First-principles data

Calculations on triclinic BiB3S6 (No. 1) with r²SCAN yield a G-modulus of 33.4 GPa, an E-modulus of 80.5 GPa, a Poisson's ratio of 0.21, a calculated density of 4.11 g/cm^3, a bulk modulus (K) of 45.3 GPa and an A^U of 2.8.
Calculations on rhombohedral ordered Sn0.5Ge0.5Te (No. 160) with r²SCAN+rVV10 yield a phonon band centre of 97 cm^-1, a Debye temperature θD from the average phonon frequency of 187 K, a widest phononic band gap of 25 cm^-1, a ZPE of 18.1 meV/atom and a specific heat cv at 298 K of 0.219 J/(g K).
With r²SCAN+rVV10, we obtain for cubic CsK2Bi (No. 225) a number of electrons in occupied 6p states per Bi atom of 4.8 and a VBM-referenced center of mass of the occupied Bi 6p partial DOS of -0.44 eV.
Calculations on the (10-10) surface plane of hexagonal Zr2CAs (No. 194) with r²SCAN yield an E_vac − EF of 4.19 eV.
With DFT-LDA, we obtain for rhombohedral Sc2InC (No. 160) a density of states within about 0.2 eV of the Fermi energy of 0.652 states/eV per atom and a ⟨vF⟩ of 2.928 10⁵ m/s.
Calculations on monoclinic Sr2NbVO6 (No. 12) with r²SCAN+U and HSE06 yield a low-frequency dielectric constant of 28.4.
With HSE, we obtain for a neutral Ta antisite on the W site (Ta(W)) in monoclinic Zr2TaWC4 (No. 10) (32-atom supercell) a density of states within about 0.4 eV of the Fermi energy of 0.238 states/eV per atom.
With r²SCAN+rVV10 with HSE06 band edges, we obtain for Bi2Se3O10(100) on BiF3(101) a valence-band edge of the film above that of the substrate of 0.42 eV.